HfZr$_2$Ti in I$\bar{4}$m2 | r2SCAN | Ti-site μ$_{spin}$ magnitude (incl. SOC) 0.62 μB | net spin moment with SOC 0.53 μB per formula unit
open-framework Si (Si24) in Cmcm, As on Si's site, site 8f at 0 0.24 0.05 | r2SCAN with HSE06 band edges (remark: further charges may be stable) | (+1/0) donor level above the valence band 1.00 eV | (+1/0) donor level below the conduction band 0.03 eV [expt.: Si (Fd-3m): defect level below the conduction band 0.054 eV (for As, donor, shallow)]
Ca4Cu3Si in Pmm2 | r2SCAN | Cu–Si nearest-neighbor distance 2.34 Å | shortest Cu–Cu distance 2.39 Å | Ca–Cu nearest-neighbor distance 2.93 Å | Ca–Si nearest-neighbor distance 2.97 Å
Sc6GeAs3P2 in C2/m | r2SCAN | CIELAB lightness 69 | a* (CIELAB colour) -1 | CIE b* 0.00 | metric chroma C*$_{ab}$ 1
M-type yttrium tantalate, F-for-O substitution, Wyckoff position 8f (0.16, 0.29, 0.66) | r2SCAN with HSE06 band edges | free-to-bound emission linewidth at room temperature (hole capture in charge state 0) 0.69 eV
ordered Cd$_{0.5}$Zn$_{0.5}$SiP$_2$ in I$\bar{4}$ | r2SCAN+SOC | intrinsic conductivity per unit relaxation time (σ/τ) at T = 900 K 0.00025 ×10¹⁸ per Ω m s
TaB(010) (Cmcm) on ScN(100) (Fm$\bar{3}$m) | r2SCAN+rVV10 | shortest interatomic distance across the interface 2.07 Å | interface dipole 1.04 eV
TiVGe in Pmmn | BEEF-vdW | near-Fermi-level density of states (DOS, window half-width ≈ 0.2 eV) 0.557 states/eV per atom